DFT results

| formula | symmetry | functional | calculated band gap [eV] |
|---|---|---|---|
| InCl2 | Pnna | HSE06 | 3.41 |